At the rVV10 level, Ni$_{3}$Sn$_{4}$ (space group C2/m) shows a unit cell volume of 263.5 Å³ and a number of atoms in the cell of 14.